Al1 Ni2 Pd1 (space group P4/mmm), pressure: 5 GPa by HSE06 hybrid DFT → lowest optical phonon at the zone centre (negative if imaginary) 161.9 cm⁻¹
Co0.5Sc0.5Pt3 (space group Pm-3m), random alloy by r2SCAN meta-GGA → mean sizes of spin moments in atomic spheres (Co) 2.34 μB, mean sizes of spin moments in atomic spheres (Pt) 0.16 μB
Bi2 In1 Pd7 (space group I4/mmm) by r2SCAN meta-GGA → bulk modulus 126 GPa
Cl5 Cs4 In1 (space group I4) by r2SCAN+rVV10 shifted to the HSE06 gap → refractive index at 589 nm (across c) 1.75, refractive index at 589 nm (along c) 1.76